[r²SCAN+rVV10] film of nickel germanide (101) on lead selenide (110): shortest distance across = 2.38 Å, interface dipole = 0.320 eV